Crystal; Space group; Case; Theory; Result
Al3B3As4Sb2; P3m1; -; AM05; ΔE_f 0.2 eV per atom
CaAgAu2; Pmmn, #59; -; DFT (r2SCAN); volume 20 Å3/atom
YRh3Si2(110); Imma, #74; half a plane of Rh termination above Si; DFT (r2SCAN); workfunction 4.4 eV
BiGeSe2I; R3m, #160; -; r2SCAN+D4; barrier height for layer gliding 1.25 meV/Å^2
Sr3GeSe4; Pmm2; -; r2SCAN+rVV10 and r2SCAN; "single-crystal elastic constant C11 84.1 GPa; single-crystal elastic constant C12 15.8 GPa; single-crystal elastic constant C13 40.2 GPa; single-crystal elastic constant C22 109 GPa; single-crystal elastic constant C23 14.0 GPa; single-crystal elastic constant C33 78.8 GPa"
MgNb2Se4; C2/m, #12; -; DFT (r2SCAN); "rigidity modulus 41.0 GPa; modulus of elasticity 104 GPa; ν 0.27; density 5.98 g/cc; bulk modulus under hydrostatic loading 73.6 GPa; universal anisotropy index A^U 0.51"
TaNi7P2; I4/mmm, #139; -; DFT (r2SCAN); "intraband plasma frequency 3.38 eV; √⟨v_F²⟩ 2.52 ×10⁵ m/s; product of electrical resistivity ρ and carrier mean free path λ 13.6 ×10⁻¹⁶ Ω m²; smallest principal plasma frequency 2.31 eV; largest intraband plasma frequency 3.81 eV; resistivity × MFP along the best axis 10.7 ×10⁻¹⁶ Ω m²"
Nb2CoB2; P4/mbm, #127; partner: Cu(001), face: (0 0 1); DFT (r2SCAN); r2SCAN work of adhesion to Cu(001) 3.85 J/m^2